Calculated properties

Compound & Symmetry & Functional & Result \\
\hline
Ta2Nb & No. 129 & GAM & cell volume V (Z = 2) 109.8 Å³ \\
Rb3NiPu2O9 & P-3m1 & r2SCAN+U & cell volume V (15 atoms) 217.8 Å³; volume per atom 14.52 Å³ \\
MnPtF6 & No. 148 & r2SCAN+U+rVV10 & cell volume V (hexagonal axes) 304.3 Å³; number of atoms in the cell 24; volume per atom 12.68 Å³ \\
Rb2Tl3PuO6 & No. 12 & r2SCAN+U & cell volume V 489.1 Å³; number of formula units Z 2 \\